Calculated properties

Task: estimate the r²SCANh result for Mg15ZnSe8S8 in No. 42.
Answer: total spin moment per formula unit 0.00 μB

Q: What does TPSSh give for NaMoIn2F6 in No. 139 (remark: another spin order may be lower)?
A: The total spin moment per formula unit is 3.0 μB.